Pt6AgSn in P4/mmm; r2SCAN; free-carrier plasma energy without interband screening: 5.22 eV; lowest plasmon energy: 23.51 eV; −ε′/ε″ (633 nm): 0.35; opaque-surface solar absorptance α_sol: 33 %; luminous transmittance T_lum for a 10 nm thin film: 18 %; spectral width of the hyperbolic regime: 0.00 eV
wurtzite zinc oxide, defect pair of a tin dopant on a zinc site and a lithium dopant on a zinc site; HSE06 (remark: shallow levels aren't counted); sole stable charge state q: 1 e